Computed values

BaCu2Sb2 (space group P4/nmm) by r²SCAN, for the best-conducting or the mean polarisation -> energy ħω_pl of the lowest plasma resonance (highest-conductivity or mean polarisation) 12.37 eV
Mo<sub>2</sub>La<sub>2</sub>BaO<sub>3</sub>N<sub>4</sub> (space group I4/mmm, #139) by r2SCAN -> crystal density 7.12 g/cc, cohesive energy 5.98 eV atom⁻¹, total DOS at the Fermi energy 0.14 per eV per atom
BaAlGeH (space group P-3m1) by r²SCAN+rVV10 -> crystal density 4.60 g/cc, cohesive energy 3.73 eV atom⁻¹
gallium selenide, nanosheet, two layers, turned 180°, Se over a hollow by LDA -> interlayer binding energy E<sub>b</sub> of the two sheets 0.143 J m-2